{"compound": "WBa5N5", "space_group": "C2/m", "method": "r2SCAN+rVV10 shifted to the HSE06 gap", "calculated onset above band gap [eV]": 0.10, "onset of direct absorption at 10 per μm [eV]": 0.66, "direct absorption at 589 nm [per μm]": 9.7, "efficiency of an ideal solar cell 0.5 μm thick by direct absorption [%]": 15.2}
{"compound": "RuY3O7", "space_group": "C2221", "method": "r2SCAN shifted to the HSE06 gap", "calculated onset above band gap [eV]": 0.26, "onset of direct absorption at 10 per μm [eV]": 3.00, "direct absorption at 589 nm [per μm]": 0.00, "efficiency of an ideal solar cell 0.5 μm thick by direct absorption [%]": 10.6}
{"compound": "ZrTeS4", "space_group": "C2/m", "method": "r2SCAN+rVV10 shifted to the HSE06 gap", "calculated onset above band gap [eV]": 0.23, "onset of direct absorption at 10 per μm [eV]": 1.84, "efficiency of an ideal solar cell 0.5 μm thick by direct absorption [%]": 27.4}
{"compound": "Cs4ScPu3S8", "space_group": "R-3m", "method": "r2SCAN+rVV10 shifted to the HSE06 gap", "calculated onset above band gap [eV]": 0.00, "onset of direct absorption at 10 per μm [eV]": 2.18, "direct absorption at 589 nm [per μm]": 4.1, "efficiency of an ideal solar cell 0.5 μm thick by direct absorption [%]": 22.3}
{"compound": "Ag5LuBa2S6", "space_group": "C2/m", "method": "r2SCAN shifted to the HSE06 gap", "calculated onset above band gap [eV]": 0.24, "onset of direct absorption at 10 per μm [eV]": 3.22, "direct absorption at 589 nm [per μm]": 0.00, "efficiency of an ideal solar cell 0.5 μm thick by direct absorption [%]": 10.6}
{"compound": "NaLiPr2Te4", "space_group": "P2/m", "method": "r2SCAN+rVV10 shifted to the HSE06 gap", "remark": "4f levels left out", "calculated onset above band gap [eV]": 0.98, "onset of direct absorption at 10 per μm [eV]": 2.60, "direct absorption at 589 nm [per μm]": 0.00, "efficiency of an ideal solar cell 0.5 μm thick by direct absorption [%]": 6.9}
{"compound": "Sr2SnSe4", "space_group": "P21/m", "method": "r2SCAN+rVV10 shifted to the HSE06 gap", "calculated onset above band gap [eV]": 0.06, "onset of direct absorption at 10 per μm [eV]": 3.02, "direct absorption at 589 nm [per μm]": 0.00, "efficiency of an ideal solar cell 0.5 μm thick by direct absorption [%]": 16.4}
{"compound": "Ag2SrBaAs2", "space_group": "P-3m1", "method": "r2SCAN+rVV10 shifted to the HSE06 gap", "calculated onset above band gap [eV]": 0.03, "onset of direct absorption at 10 per μm [eV]": 1.93, "direct absorption at 589 nm [per μm]": 18, "efficiency of an ideal solar cell 0.5 μm thick by direct absorption [%]": 17.4}
{"compound": "UInPb2S6", "space_group": "R3", "method": "r2SCAN+rVV10 shifted to the HSE06 gap", "calculated onset above band gap [eV]": 0.35, "onset of direct absorption at 10 per μm [eV]": 2.69, "direct absorption at 589 nm [per μm]": 0.11, "efficiency of an ideal solar cell 0.5 μm thick by direct absorption [%]": 14.3}
{"compound": "ThCuNaSe3", "space_group": "Cmcm", "method": "r2SCAN+rVV10 shifted to the HSE06 gap", "calculated onset above band gap [eV]": 0.37, "onset of direct absorption at 10 per μm [eV]": 3.37, "direct absorption at 589 nm [per μm]": 0.00, "efficiency of an ideal solar cell 0.5 μm thick by direct absorption [%]": 7.8}
{"compound": "CoSb2-type iridium pernitride", "method": "r2SCAN shifted to the HSE06 gap", "calculated onset above band gap [eV]": 0.68, "onset of direct absorption at 10 per μm [eV]": 2.07, "direct absorption at 589 nm [per μm]": 12, "efficiency of an ideal solar cell 0.5 μm thick by direct absorption [%]": 14.8}
{"compound": "TiMgTlBr6", "space_group": "Cc", "method": "r2SCAN+U+rVV10 shifted to the HSE06 gap", "calculated onset above band gap [eV]": 0.18, "onset of direct absorption at 10 per μm [eV]": 3.95, "direct absorption at 589 nm [per μm]": 0.00, "efficiency of an ideal solar cell 0.5 μm thick by direct absorption [%]": 5.4}
{"compound": "Sn2PbRb2S4", "space_group": "C2/m", "method": "r2SCAN+rVV10 shifted to the HSE06 gap", "calculated onset above band gap [eV]": 0.08, "direct absorption at 589 nm [per μm]": 7.0, "efficiency of an ideal solar cell 0.5 μm thick by direct absorption [%]": 30.5}
{"compound": "WScRa2O6", "space_group": "R-3m", "method": "r2SCAN+U shifted to the HSE06 gap", "calculated onset above band gap [eV]": 0.48, "onset of direct absorption at 10 per μm [eV]": 1.31, "direct absorption at 589 nm [per μm]": 1.7, "efficiency of an ideal solar cell 0.5 μm thick by direct absorption [%]": 14.6}
{"compound": "InAsSe3", "space_group": "C2/m", "method": "r2SCAN+rVV10 shifted to the HSE06 gap", "calculated onset above band gap [eV]": 0.35, "onset of direct absorption at 10 per μm [eV]": 2.96, "direct absorption at 589 nm [per μm]": 2.7, "efficiency of an ideal solar cell 0.5 μm thick by direct absorption [%]": 18.4}
{"compound": "AuCa2LiN2", "space_group": "P42/mnm", "method": "r2SCAN shifted to the HSE06 gap", "calculated onset above band gap [eV]": 0.18, "onset of direct absorption at 10 per μm [eV]": 2.26, "direct absorption at 589 nm [per μm]": 5.6, "efficiency of an ideal solar cell 0.5 μm thick by direct absorption [%]": 22.3}
{"compound": "MgMn5FeO12", "space_group": "P1", "method": "r2SCAN+U+rVV10 shifted to the HSE06 gap", "calculated onset above band gap [eV]": 0.22, "onset of direct absorption at 10 per μm [eV]": 3.78, "direct absorption at 589 nm [per μm]": 0.00, "efficiency of an ideal solar cell 0.5 μm thick by direct absorption [%]": 10.7}
{"compound": "ThSe2 (thorium diselenide)", "space_group": "Pnma", "method": "r2SCAN+rVV10 shifted to the HSE06 gap", "calculated onset above band gap [eV]": 0.90, "onset of direct absorption at 10 per μm [eV]": 2.76, "direct absorption at 589 nm [per μm]": 0.82, "efficiency of an ideal solar cell 0.5 μm thick by direct absorption [%]": 14.4}
{"compound": "Cu2Ce2O2TeSe", "space_group": "P4mm", "method": "r2SCAN shifted to the HSE06 gap", "calculated onset above band gap [eV]": 0.18, "onset of direct absorption at 10 per μm [eV]": 2.76, "direct absorption at 589 nm [per μm]": 0.00, "efficiency of an ideal solar cell 0.5 μm thick by direct absorption [%]": 13.2}
{"compound": "Bi4CdSe7", "space_group": "P-3m1", "method": "r2SCAN+rVV10 shifted to the HSE06 gap", "calculated onset above band gap [eV]": 0.46, "onset of direct absorption at 10 per μm [eV]": 2.02, "direct absorption at 589 nm [per μm]": 15, "efficiency of an ideal solar cell 0.5 μm thick by direct absorption [%]": 20.8}
{"compound": "CsKNaAs", "space_group": "P-3m1", "method": "r2SCAN+rVV10 shifted to the HSE06 gap", "calculated onset above band gap [eV]": 0.23, "onset of direct absorption at 10 per μm [eV]": 1.90, "direct absorption at 589 nm [per μm]": 33, "efficiency of an ideal solar cell 0.5 μm thick by direct absorption [%]": 24.0}
{"compound": "PuK2Br6", "space_group": "C2/m", "method": "r2SCAN+rVV10 shifted to the HSE06 gap", "calculated onset above band gap [eV]": 0.03, "onset of direct absorption at 10 per μm [eV]": 3.16, "direct absorption at 589 nm [per μm]": 0.00, "efficiency of an ideal solar cell 0.5 μm thick by direct absorption [%]": 15.7}
{"compound": "KPuP2O8", "space_group": "C2/m", "method": "r2SCAN shifted to the HSE06 gap", "calculated onset above band gap [eV]": 0.11, "onset of direct absorption at 10 per μm [eV]": 2.93, "direct absorption at 589 nm [per μm]": 0.00, "efficiency of an ideal solar cell 0.5 μm thick by direct absorption [%]": 16.7}
{"compound": "CuLaTe2", "space_group": "P21/c", "method": "r2SCAN+rVV10 shifted to the HSE06 gap", "calculated onset above band gap [eV]": 0.08, "onset of direct absorption at 10 per μm [eV]": 2.04, "direct absorption at 589 nm [per μm]": 12, "efficiency of an ideal solar cell 0.5 μm thick by direct absorption [%]": 29.9}